compound; space group; case; method; result
TiHf2C3; P-3m1, No. 164; P on the C site (site 3 of 4), 1 in 24; r2SCAN; density of states within about 0.4 eV of the Fermi energy 0.140 states/eV per atom
LaRh2Zn3; P6/mmm; neutral Rh vacancy, 36-atom cell; PBEsol; density of states within about 0.4 eV of the Fermi energy 0.543 states/eV per atom
Zr4MnRh3; P4/mmm; Ta substituting for Zr (8-fold site), 1 in 16; HSE06; density of states within about 0.4 eV of the Fermi energy 0.560 states/eV per atom
Ti2RuRh; Fm-3m; -; HSE06; density of states within about 0.4 eV of the Fermi energy 0.665 states/eV per atom
Ti2V2CrC5; R3m; -; PBEsol; "density of states within about 0.4 eV of the Fermi energy 0.483 states/eV per atom; largest local spin magnetic moment μ_spin 0.000 Bohr magnetons; spin polarization near the Fermi level 0.82 %"
NbWO4; Pm; -; vdW-DF2; density of states within about 0.4 eV of the Fermi energy 0.458 states/eV per atom
IrGaV6; Pm-3, No. 200; 1 + 1 superlattice; r2SCAN; density of states within about 0.4 eV of the Fermi energy 0.893 states/eV per atom
In3Hf5; Cmmm, No. 65; neutral In vacancy (next to 8 Hf and 4 In), 32-atom cell; HISS; density of states within about 0.4 eV of the Fermi energy 0.581 states/eV per atom
Al2Cu9Sc; C2/m, No. 12; neutral Al vacancy, 36-atom cell; LDA; density of states within about 0.4 eV of the Fermi energy 0.451 states/eV per atom
Sn8Ge7Si; P3m1, No. 156; +1.5% biaxial strain in the (11-20) plane; TM; density of states within about 0.4 eV of the Fermi energy 0.151 states/eV per atom
Zr2TiPt9; P-3m1; -; r2SCAN; "density of states within about 0.4 eV of the Fermi energy 0.429 states/eV per atom; TiPt3–ZrPt3 mixing energy (Pm-3m endmembers as reference) 8.023 meV per atom"
Sb3InTe6; R-3m; R-3m order with 0% unlike pairs; N12; density of states within about 0.4 eV of the Fermi energy 0.259 states/eV per atom
InPt9Hf2; P4/mmm, No. 123; -; r2SCAN; density of states within about 0.4 eV of the Fermi energy 0.388 states/eV per atom
V5S4; I4/m; -; r²SCAN-L; density of states within about 0.4 eV of the Fermi energy 0.642 states/eV per atom
Hf3P; Cmcm; neutral P vacancy, 24-atom cell; HSE06; density of states within about 0.4 eV of the Fermi energy 0.471 states/eV per atom
MoW; P4/nmm, No. 129; -; N12; density of states within about 0.4 eV of the Fermi energy 0.590 states/eV per atom